According to DFT-LDA, a neutral Sn-on-Ge antisite in monoclinic Ge1 O8 Sn3 (P2/m, monoclinic) (48-atom supercell, referenced to the pure elements) (remark: doubtful: it includes the strain energy of another functional's geometry) has a ΔEf of -0.19 eV.
According to MACE-MPA-0 (machine-learned potential), a neutral In-on-Ga antisite in InGaMgO4 (R3m) (28-atom cell, from the pure elements) has a ΔEf of 1.34 eV.
According to PBE+D3(BJ), a neutral S-on-W antisite in orthorhombic Nb1 S4 W1 (Pmma, orthorhombic) (24-atom supercell, referenced to the pure elements) has a ΔEf of 4.30 eV.
According to r2SCAN+D3(BJ), a neutral Br monovacancy in trigonal Br6 Ir1 Ru1 (P-31m, trigonal) (24-atom supercell, referenced to the pure elements) has a ΔEf of 2.50 eV.
According to r2SCAN meta-GGA, a neutral O monovacancy in rhombohedral MgGa2O4 (magnesium gallate) (R3m, rhombohedral) (O-rich growth conditions) has a ΔEf of 5.26 eV.
According to PBE+D3(BJ), a neutral Se monovacancy in trigonal S1 Se1 Ti1 (P3m1, trigonal) (27-atom supercell, referenced to the pure elements) has a ΔEf of 2.14 eV.
According to PET-OMat-S (machine-learned potential), neutral interstitial Ge in trigonal Al2 Ge2 La1 (P-3m1, trigonal) (referenced to the elemental phases, 45 atoms per supercell, biaxial ε∥ = -1.5% in (0001)) has a ΔEf of 1.88 eV.
At the r2SCAN meta-GGA level, neutral Li in an interstitial position in orthorhombic In1 N4 Sc3 (Pmmm, orthorhombic) (32-atom supercell, referenced to the pure elements) shows a ΔEf of 2.73 eV.